First-principles data

Formula  Symmetry  Functional  Result
URb3Sb3Se8  No. 166  r2SCAN+rVV10  mean Bader basin volume (Rb) 29.1 Å³; mean Bader basin volume (U) 21.0 Å³; mean Bader basin volume (Sb) 22.4 Å³; mean Bader basin volume (Se) 36.6 Å³
TaSnCu2Te5  No. 5  r2SCAN+rVV10  density 6.24 g/cm³; energy above competing phases 116 meV/atom; cohesive energy 3.80 eV/atom; states at Fermi level 0.05 per eV per atom